Calculated properties

According to SCAN, L12 ZrIr3 (Pm-3m) has a unit cell volume (Z = 1) of 59.88 Å³.

At the r2SCAN level, Nb3WIr4 (Pmmm) shows a conventional cell volume (8 atoms) of 124.9 Å³.

According to MACE-MPA-0 (machine-learned potential), Y4CNO2 (I4/mmm) has a conventional cell volume (Z = 2) of 237.2 Å³ and a volume per atom of 14.83 Å³.

At the PBEsol level, InAl3 (Cmmm) shows a cell volume V of 149.3 Å³, a number of formula units Z of 2 and a volume per atom of 18.66 Å³.

According to r2SCAN+rVV10, CsRhP (P63/mmc) has a unit-cell volume of 157.0 Å³ and a number of atoms in the cell of 6.

At the r2SCAN level, AgZnGaSe3 (P1) shows a conventional cell volume of 145.0 Å³, a number of atoms in the cell of 6 and a volume per atom of 24.17 Å³.

At the r2SCAN level, Lu9ZnGa2 (Cmmm) shows a cell volume of 605.0 Å³ and a number of atoms in the cell of 24.

At the CHGNet 0.3.0 (machine-learned potential) level, Pt2In3 (P-3m1) shows a unit cell volume of 104.8 Å³ and a number of atoms in the cell of 5.

At the PBE level, rutile magnesium fluoride shows a volume of the conventional unit cell of 67.65 Å³, a number of atoms in the cell of 6 and a volume per atom of 11.28 Å³.

According to r2SCAN+rVV10, Hf7WN8 (Fm-3m) has a volume of the unit cell of 724.5 Å³ and a number of atoms in the cell of 64.

According to r2SCAN, Zr3Nb2C5 (I4/mmm) has a unit-cell volume (Z = 2) of 247.2 Å³.

At the Stillinger-Weber (force field) level, Zn3S2Se (Cmc21) shows a unit cell volume (Z = 4) of 504.3 Å³.